DFT results

With r2SCAN, we obtain for palladium selenide (Pd₃Se) (space group No. 71) a ħω_p of 5.26 eV, an RMS Fermi velocity of 4.76 ×10⁵ m/s, a product of electrical resistivity ρ and carrier mean free path λ of 9.14 ×10⁻¹⁶ Ω m², a smallest intraband plasma frequency of 4.41 eV, a maximum plasma frequency of 5.85 eV and a product of resistivity and electron mean free path along the most favourable axis of 7.48 ×10⁻¹⁶ Ω m².
Calculations on La2Mo2C3 (space group C2/m) with r2SCAN yield a ħω_p of 2.74 eV, an RMS Fermi velocity of 3.96 ×10⁵ m/s, a product of electrical resistivity ρ and carrier mean free path λ of 27.6 ×10⁻¹⁶ Ω m², a smallest intraband plasma frequency of 2.11 eV, a maximum plasma frequency of 3.22 eV and a product of resistivity and electron mean free path along the most favourable axis of 22.0 ×10⁻¹⁶ Ω m².
With r2SCAN, we obtain for La₃Mg₇Zn₄ intermetallic (space group No. 12) a ħω_p of 2.57 eV, an RMS Fermi velocity of 2.96 ×10⁵ m/s, a product of electrical resistivity ρ and carrier mean free path λ of 25.1 ×10⁻¹⁶ Ω m², a smallest intraband plasma frequency of 2.07 eV, a maximum plasma frequency of 3.12 eV and a product of resistivity and electron mean free path along the most favourable axis of 17.5 ×10⁻¹⁶ Ω m².
With r2SCAN, we obtain for MgCoIr (space group Imma) a ħω_p of 4.75 eV, an RMS Fermi velocity of 5.16 ×10⁵ m/s, a product of electrical resistivity ρ and carrier mean free path λ of 12.1 ×10⁻¹⁶ Ω m², a smallest intraband plasma frequency of 3.94 eV, a maximum plasma frequency of 5.23 eV and a product of resistivity and electron mean free path along the most favourable axis of 10.2 ×10⁻¹⁶ Ω m².
Calculations on samarium bismuth oxide (Sm₂BiO₂) (space group No. 139) with r2SCAN yield a ħω_p of 4.54 eV, an RMS Fermi velocity of 11.5 ×10⁵ m/s, a product of electrical resistivity ρ and carrier mean free path λ of 27.5 ×10⁻¹⁶ Ω m², a smallest intraband plasma frequency of 0.23 eV, a maximum plasma frequency of 5.56 eV and a product of resistivity and electron mean free path along the most favourable axis of 18.3 ×10⁻¹⁶ Ω m².
Calculations on Hf₃Pd₄Zn₄ intermetallic (space group No. 71) with r2SCAN yield a ħω_p of 4.16 eV, an RMS Fermi velocity of 4.18 ×10⁵ m/s, a product of electrical resistivity ρ and carrier mean free path λ of 13.5 ×10⁻¹⁶ Ω m², a smallest intraband plasma frequency of 2.50 eV, a maximum plasma frequency of 4.80 eV and a product of resistivity and electron mean free path along the most favourable axis of 10.2 ×10⁻¹⁶ Ω m².
With r2SCAN, we obtain for MgNbRu2 (space group Fm-3m) a ħω_p of 5.03 eV, an RMS Fermi velocity of 4.62 ×10⁵ m/s and a product of electrical resistivity ρ and carrier mean free path λ of 9.43 ×10⁻¹⁶ Ω m².
With r2SCAN, we obtain for Nd2Al3Ge4 (space group Cmce) a ħω_p of 3.45 eV, an RMS Fermi velocity of 6.22 ×10⁵ m/s, a product of electrical resistivity ρ and carrier mean free path λ of 29.0 ×10⁻¹⁶ Ω m², a smallest intraband plasma frequency of 2.06 eV, a maximum plasma frequency of 4.80 eV and a product of resistivity and electron mean free path along the most favourable axis of 18.6 ×10⁻¹⁶ Ω m².
Calculations on Y₃Cu₂Ga₇ intermetallic (space group No. 65) with r2SCAN yield a ħω_p of 4.60 eV, an RMS Fermi velocity of 6.31 ×10⁵ m/s, a product of electrical resistivity ρ and carrier mean free path λ of 15.7 ×10⁻¹⁶ Ω m², a smallest intraband plasma frequency of 2.60 eV, a maximum plasma frequency of 5.53 eV and a product of resistivity and electron mean free path along the most favourable axis of 11.5 ×10⁻¹⁶ Ω m².
Calculations on yttrium rhodium silicide (Y₂Rh₂Si) (space group No. 15) with r2SCAN yield a ħω_p of 2.93 eV, an RMS Fermi velocity of 3.14 ×10⁵ m/s, a product of electrical resistivity ρ and carrier mean free path λ of 19.5 ×10⁻¹⁶ Ω m², a smallest intraband plasma frequency of 2.08 eV, a maximum plasma frequency of 3.80 eV and a product of resistivity and electron mean free path along the most favourable axis of 12.8 ×10⁻¹⁶ Ω m².
With r2SCAN, we obtain for WMoRu₆ intermetallic (space group No. 187) a ħω_p of 5.78 eV, an RMS Fermi velocity of 4.12 ×10⁵ m/s, a product of electrical resistivity ρ and carrier mean free path λ of 6.72 ×10⁻¹⁶ Ω m², a smallest intraband plasma frequency of 5.02 eV, a maximum plasma frequency of 7.06 eV and a product of resistivity and electron mean free path along the most favourable axis of 4.28 ×10⁻¹⁶ Ω m².
With r2SCAN, we obtain for neodymium osmium silicide (NdOs₂Si₂) (space group No. 139) a ħω_p of 4.75 eV, an RMS Fermi velocity of 5.63 ×10⁵ m/s, a product of electrical resistivity ρ and carrier mean free path λ of 13.3 ×10⁻¹⁶ Ω m², a smallest intraband plasma frequency of 4.04 eV, a maximum plasma frequency of 5.91 eV and a product of resistivity and electron mean free path along the most favourable axis of 9.36 ×10⁻¹⁶ Ω m².
With r2SCAN, we obtain for MgRh4Se8 (space group F-43m) a ħω_p of 1.60 eV, an RMS Fermi velocity of 1.43 ×10⁵ m/s and a product of electrical resistivity ρ and carrier mean free path λ of 29.1 ×10⁻¹⁶ Ω m².
With r2SCAN, we obtain for MnNi₄ intermetallic (space group No. 71) a ħω_p of 6.07 eV, an RMS Fermi velocity of 4.83 ×10⁵ m/s, a product of electrical resistivity ρ and carrier mean free path λ of 8.48 ×10⁻¹⁶ Ω m², a smallest intraband plasma frequency of 5.55 eV, a maximum plasma frequency of 6.64 eV and a product of resistivity and electron mean free path along the most favourable axis of 6.12 ×10⁻¹⁶ Ω m².
Calculations on zirconium zinc aluminum nitride (Zr₄ZnAlN₂) (space group No. 187) with r2SCAN yield a ħω_p of 2.73 eV, an RMS Fermi velocity of 3.67 ×10⁵ m/s, a product of electrical resistivity ρ and carrier mean free path λ of 25.7 ×10⁻¹⁶ Ω m², a smallest intraband plasma frequency of 2.29 eV, a maximum plasma frequency of 2.93 eV and a product of resistivity and electron mean free path along the most favourable axis of 23.8 ×10⁻¹⁶ Ω m².
Calculations on manganese silicide (Mn₃Si) (space group No. 225) with r2SCAN yield a ħω_p of 3.20 eV, an RMS Fermi velocity of 2.94 ×10⁵ m/s, a product of electrical resistivity ρ and carrier mean free path λ of 14.7 ×10⁻¹⁶ Ω m² and a charge-current spin polarization P_j of 100 %.